1. amorphous Ge0.7Ti0.3O2 on 4H-SiC: r²SCAN with hybrid band edges (remark: a learned potential made the glass; this method failed a lab check: barrier for electrons) electron barrier 0.649 eV
2. Cs2AgNbS4 (Fddd), (012) facet: r²SCAN+rVV10 surface energy 0.3 J/m2
3. Ni3PdPt4Sn4 (Cm): DFT (LDA) density of states within about 0.4 eV of the Fermi level 0.504 states/eV per atom
4. MnHPO3 (P21/c): hybrid DFT (HSE06) calculated band gap 5.7 eV
5. CdGe2O5 (P-1): DFT (r2SCAN) bulk over shear modulus 2.17, longitudinal sound speed 6.00 km/s, transverse sound speed 3.21 km/s, mean sound speed 3.58 km/s, Debye temperature 476 K, minimum lattice thermal conductivity 1.4 W/(m K)
6. In2GeTe4 (I-42m), (001) facet, outermost layer half a layer of Ge, subsurface 2 Te: r²SCAN+rVV10 work function 4.6 eV
7. BaMg2Si2 (I4/mmm), electrons: HSE06 + SOC highest power factor over relaxation time (300 K) 2.0 ×10¹⁰ W/(m K² s), highest power factor over relaxation time (600 K) 12 ×10¹⁰ W/(m K² s), highest power factor over relaxation time (900 K) 27 ×10¹⁰ W/(m K² s)
8. B3 magnesium sulfide: r²SCAN+rVV10 mean linear thermal expansion at 300 K in the full quasi-harmonic approximation by r2SCAN 5.2 10⁻⁶/K, share of the positive part of the expansion at 300 K that modes with a negative Grüneisen parameter cancel, by r2SCAN 35 %, mismatch between 17 × 10⁻⁶/K and the mean linear thermal expansion at 300 K by r2SCAN with dispersion forces 11.88 10⁻⁶/K [observed: MgS (cubic, Fm-3m): linear thermal expansion coefficient = 14.6 10⁻⁶/K]
9. cubic CdF2(110)/tetragonal SnO2(100) heterojunction, coincidence cell 2: r²SCAN+rVV10 with HSE06 band edges valence offset (film less substrate) -1.71 eV, conduction offset (film less substrate) 0.659 eV
10. B2CS (I-42d), Al on the C site (AlC): r²SCAN with HSE06 band edges unpaired electrons (charge +2) 3, unpaired electrons (charge +1) 2, unpaired electrons (charge 0) 1, unpaired electrons (charge -1) 0.00
11. ZrNbWO6(AsO4) (P42), start: r²SCAN, carriers: holes: G0W0 from r²SCAN, with spin-orbit coupling where it matters, at 300 K density-of-states mass of the holes by G0W0 5.91 mₑ
12. Ca4P2Se (Fd-3m), electrons: HSE06 + SOC highest power factor over relaxation time (300 K) 2.6 ×10¹⁰ W/(m K² s), highest power factor over relaxation time (600 K) 7.1 ×10¹⁰ W/(m K² s), highest power factor over relaxation time (900 K) 13 ×10¹⁰ W/(m K² s)
13. Mg5Pt2Ag (Pbam): DFT (r2SCAN) field gradient Vzz (Ag) -1.17 ×10²¹ V/m²
14. CrY/a-HfO2 stack: DFT (r2SCAN) (remark: a learned potential made the glass) work function of the parted electrode 3.01 eV, unrelaxed work of separation 3.73 J/m²
15. C12H6F6N2O (C2/c): r²SCAN+rVV10 shifted to the HSE06 gap refractive index at 589 nm (at 28° from a) 1.57, refractive index at 589 nm (along b) 1.70, refractive index at 589 nm (at 51° from c) 1.82
16. VBr2 (R-3m): r²SCAN+U+rVV10 energy above hull 0.0 meV/atom, density 4.54 g/cm³ [observed: VBr2 (hexagonal, P-3m1): density = 4.58 g/cm³]